DFT results

formula	symmetry	system	theory	result
Ti2Mg3Al3	Pmmm	-	LDA	density of states within about 0.2 eV of the Fermi level 0.495 states/eV per atom
Fm-3m LiI(100) on I-42m Cu2CdGeSe4(001)	-	-	r2SCAN+rVV10 with HSE06 band edges	valence offset (film less substrate) -1.13 eV; conduction offset (film less substrate) 3.01 eV
AgCa2Sn2	C2/m, monoclinic	-	r2SCAN	states at the Fermi level 0.33 per eV per atom
Li2Mo3S4	P1	-	HSE06	calculated band gap 2.16 eV
La6P2NSe3	C2/m	-	r2SCAN+rVV10	volume 26.2 Å³/atom
Cu6InZn	Pmm2, orthorhombic	-	r2SCAN	width of hyperbolic range 0.00 eV; mean interband ε2 from 800 to 2500 nm 20
Ba7Fe(BO3)6	R-3	-	r2SCAN+U	magnetisation 0.099 T; spin polarisation at Fermi level 99 %
Nb4SnTi	Cmmm, orthorhombic	-	r2SCAN	mean Bader basin volume (Ti) 12.3 Å³; mean Bader basin volume (Nb) 18.5 Å³; mean Bader basin volume (Sn) 24.1 Å³
Si31P2Se31S32	P1	-	optB86b-vdW	net moment 0.00 μB/atom
FeMgSb	P4/nmm, tetragonal	-	r2SCAN	nearest neighbours (Fe–Sb) 2.73 Å; nearest neighbours (Mg–Sb) 2.89 Å
Pt6AuGa	P4/mmm	-	r2SCAN	absorption of a small sphere in water (400 to 700 nm) 15 μm²/μm³; absorption of a small sphere in water (700 to 1350 nm) 3.7 μm²/μm³
FeRhSnTi	F-43m, cubic	-	r2SCAN	nearest neighbours (Fe–Sn) 2.69 Å; nearest neighbours (Ti–Fe) 2.69 Å; nearest neighbours (Ti–Rh) 2.69 Å
AlCoMnPt	F-43m, cubic	(110) slab, 4.2 Å film	LDA (VWN)	net moment 1.21 μB/atom
In2GaAlP4	P-4m2	-	BEEF-vdW	calculated smallest direct gap 1.171 eV
MoTaNbAlC3	Pm	-	PET-MAD-S 1.6 (machine-learned potential)	energy of formation -0.28 eV/atom
CuNi	-	(001)-cut slab, about 12 Å thick, with Ag for the outermost Cu	HSE06	density of states within about 0.2 eV of the Fermi level 0.205 states/eV per atom; spin polarisation near the Fermi level -15.09 %; largest spin moment on one atom 0.989 μB